First-principles data

## Al3CrO6 (R3, no. 146)
PBE+U results
net magnetic moment: 0.00 μB per formula unit

## Zn8Mg7SrSi16As32 (I-4, no. 82)
r2SCANh results
net magnetic moment: 0.00 μB per formula unit

## AuAg7Si2O8 (P1, no. 1)
DFT-r2SCAN results
net magnetic moment: 0.00 μB per formula unit

## Mn2SrTlBr8 (P-3, no. 147)
r2SCAN+U+rVV10 results
net magnetic moment: 9.0 μB per formula unit

## Zn3Ce2Ge6 (Cmcm, no. 63)
DFT-r2SCAN results
net magnetic moment: 2.10 μB per formula unit

## TiO (P-62m, no. 189)
r2SCAN+U results
net magnetic moment: 0.00 μB per formula unit

## SbSe2 (C2/m)
r2SCAN+rVV10 results
net magnetic moment: 0.00 μB per formula unit

## GaNi2OF5 (Pca21, no. 29)
r2SCAN+U results
net magnetic moment: 0.00 μB per formula unit

## Sc4Rh7Ge6 (Im-3m)
DFT-r2SCAN results
net magnetic moment: 0.00 μB per formula unit

## Pb2K2Se3 (R3, no. 146)
DFT-r2SCAN results
net magnetic moment: 0.00 μB per formula unit

## CuBS2 (C222, no. 21)
DFT-PBEsol results
net magnetic moment: 0.00 μB per formula unit

## Pt3CoZr2Si4 (P-4m2, no. 115)
DFT-r2SCAN results
net magnetic moment: 0.00 μB per formula unit

## Ni3O (P6322, no. 182)
DFT-r2SCAN results
remark: another spin order may be lower
net magnetic moment: 2.89 μB per formula unit

## BiAuPd2 (Fm-3m, no. 225)
DFT-r2SCAN results
net magnetic moment: 0.00 μB per formula unit

## GdNi2 (Fd-3m, no. 227)
DFT-PBEsol results
net magnetic moment: 7.02 μB per formula unit

## Ir6GeP2 (P-3m1, no. 164)
DFT-r2SCAN results
net magnetic moment: 0.00 μB per formula unit

## CuIr2Ge (Fm-3m, no. 225)
DFT-PBEsol results
net magnetic moment: 0.00 μB per formula unit

## Mg3Dy2Ge3 (P63/mmc, no. 194)
DFT-r2SCAN results
remark: 4f moments left out
net magnetic moment: 0.00 μB per formula unit

## K6OSeI2 (Fm-3m)
DFT-r2SCAN results
net magnetic moment: 0.00 μB per formula unit

## Lu2O2IBr (P4mm)
HSEsol results
net magnetic moment: 0.00 μB per formula unit

## AlGaTa2 (P4mm, no. 99)
DFT-r2SCAN results
net magnetic moment: 0.00 μB per formula unit

## Sc3GeSe2 (Immm, no. 71)
DFT-r2SCAN results
net magnetic moment: 0.00 μB per formula unit

## CuSnSi2O6 (C2/c, no. 15)
SCAN results
remark: another spin order may be lower
net magnetic moment: 1.0 μB per formula unit

## CrNb2B2 (P4/mbm, no. 127)
DFT-r2SCAN results
net magnetic moment: 0.16 μB per formula unit